{"compound": "kieserite-type MgSeO4·H2O", "space_group": "C2/c", "method": "r²SCAN", "phonon cut-off frequency ν_max [cm⁻¹]": 3360, "highest zone-centre LO frequency [cm⁻¹]": 3359, "average phonon frequency [cm⁻¹]": 707, "Debye temperature from the first moment of the phonon density of states [K]": 1356, "largest frequency gap in the phonon band structure [cm⁻¹]": 1629, "E_ZPE [meV/atom]": 131.5}